CsLa2CuS4 [C2/m] / r2SCAN+rVV10 / mass density 4.40 g/cm³ / energy relative to competing phases 102 meV/atom / E_coh 5.07 eV per atom